DFT results

| compound | space group | functional | remark | result |
|---|---|---|---|---|
| thallium bismuth diselenide (TlBiSe₂) | No. 166 | LAK | - | unit cell volume (hexagonal axes) 389.3 Å³; number of formula units Z 3 |
| ScLuO3 | R-3c | PBE | - | unit cell volume (hexagonal axes) 402.8 Å³; number of formula units Z 6 |
| α-cristobalite SiO2 | P43212 | MACE-MPA-0 (machine-learned potential) | - | unit cell volume 186.1 Å³; number of formula units Z 4 |
| vacancy-ordered double perovskite Rb2TeBr6 | Fm-3m | r²SCAN | - | unit cell volume (36 atoms) 1281 Å³; volume per atom 35.59 Å³ |
| Al2B4P5N | C222 | PBEsol | - | unit cell volume (Z = 2) 308.9 Å³ |
| RbGaTe2 | P63/mmc | WC | - | unit cell volume 257.2 Å³; number of atoms in the cell 8; volume per atom 32.15 Å³ |
| lead scandium tantalum oxide (Pb₂ScTaO₆) | No. 25 | SCAN+rVV10 | - | unit cell volume 136.3 Å³; number of atoms in the cell 10 |
| BaSrZn₆In | No. 156 | LDA | - | unit cell volume 180.6 Å³; number of atoms in the cell 9; volume per atom 20.07 Å³ |
| titanite-type CaSi2O5 | C2/c | SCAN | - | unit cell volume (32 atoms) 319.4 Å³ |
| InTiO₃ | No. 162 | r²SCAN | - | unit cell volume 155.8 Å³; number of formula units Z 2 |
| C14 CeOs₂ | - | r²SCAN | - | unit cell volume (12 atoms) 218.6 Å³ |
| KAl6 | Pm-3m | N12 | - | unit cell volume (7 atoms) 235.1 Å³ |
| SnGeTeSe | No. 160 | r²SCAN+rVV10 | - | unit cell volume (hexagonal axes) 329.9 Å³; number of formula units Z 3 |
| Ag₈Al₈OS₁₅ | No. 5 | r²SCAN | - | unit cell volume 1323 Å³; number of atoms in the cell 64 |
| CaPbSeO6 | P312 | HSE06 | - | unit cell volume 118.7 Å³; number of atoms in the cell 9; volume per atom 13.19 Å³ |
| MgFe₂Co₂Si₃ | No. 115 | r²SCAN | - | unit cell volume (8 atoms) 86.56 Å³ |
| Bi2MgO6 | Pbcn | r²SCAN | - | unit cell volume (36 atoms) 449.3 Å³ |
| B2 ScMg | - | r²SCAN+SOC | - | unit cell volume (Z = 1) 46.58 Å³ |
| Sr₂ZrSnO₆ | No. 25 | rigid-ion Morse (force field) | doubtful | unit cell volume (Z = 1) 139.6 Å³ |
| Li₂TlPBr₆ | No. 148 | AM05 | - | unit cell volume (hexagonal axes) 899.0 Å³; number of formula units Z 3 |
| Zn₂MoO₅ | No. 40 | r²SCAN | - | unit cell volume 389.4 Å³; number of atoms in the cell 32 |
| orthorhombic CaGe₂O₅ | - | r²SCANh | - | unit cell volume (32 atoms) 344.0 Å³ |
| Si3C2Ge | Cm | PBEsol | - | unit cell volume (12 atoms) 164.4 Å³ |
| BaCu2O3 | Cmmm | PBEsol | - | unit cell volume 175.7 Å³; number of atoms in the cell 12 |